Computed values

formula; space group; case; functional; remark; result
Ag₂MgSnS₄; I4̄, no. 82; -; r²SCAN; signs depend on the cell's orientation; "linear electro-optic coefficient r63 -3.23 pm/V; linear electro-optic coefficient r41 -3.19 pm/V; linear electro-optic coefficient r51 0.24 pm/V; linear electro-optic coefficient r13 0.18 pm/V"
TlAlF4; C2/c; at 300 K; r²SCAN; -; "κ_L 2.4 W/(m·K); lattice thermal conductivity κ_pure of isotopically pure material 2.4 W/(m·K); lattice thermal conductivity κ_L for 100 nm grains 2.4 W/(m·K); thermal diffusivity due to phonons 0.98 mm²/s; isochoric heat capacity Cv 2.49 MJ/(m³ K); anharmonic phonon line width in % of frequency (heat-capacity-weighted average) 7.6"